DFT results

Formula & Space group & Case & Theory & Result \\
\hline
CaFe$_2$CmO$_6$ & P$\bar{1}$ & - & r²SCAN+U & computed band gap 0.1 eV \\
ordered Hf$_{0.5}$Zr$_{0.5}$RhSb & R3m & - & DFT (r2SCAN) & highest polar longitudinal frequency 243 cm-1 \\
Ti$_3$C$_2$V & P6$_3$/mmc & - & DFT (r2SCAN) & density 4.905 g/cm³; mean distance to the nearest neighbour 2.227 Å; lattice constant a 3.002 Å; lattice constant c 18.96 Å; mean distance from the V site to its 6 nearest neighbours 2.877 Å \\
Ca$_3$Ga$_5$Al$_6$ & Pmmn & - & DFT (r2SCAN) & electrons per atom (filled shells, Ga 4s) 1.2; band centre from the Fermi level (filled shells, Ga 4s) -6.40 eV; electrons per atom (filled shells, Ga 4p) 2.5; band centre from the Fermi level (filled shells, Ga 4p) -2.90 eV; electrons per atom (filled shells, Al 3p) 2.2; band centre from the Fermi level (filled shells, Al 3p) -3.70 eV \\
CsKTeF$_6$ & P312 & sheared by +2.4% between the [0001] and [11$\bar{2}$0] axes & DD-RSH-CAM & computed smallest direct gap 8.493 eV; median energy of the optical transitions 15.88 eV \\
Ca2NiPdSn4 & Amm2 & - & DFT (r2SCAN) & interband ε2 (3 eV) 14; interband ε2 (5 eV) 6.9 \\
ordered TiI₂.₅Br₀.₅ & Amm2 & - & r²SCAN+U+rVV10 & quadrupole coupling size (Br) 125 MHz; highest NQR line (Br) 63.5 MHz \\
ordered CaC$_2$N$_2$Se$_{1.5}$S$_{0.5}$ & P1 & - & DFT (PBEsol) & elastic Debye temperature 294.9 K \\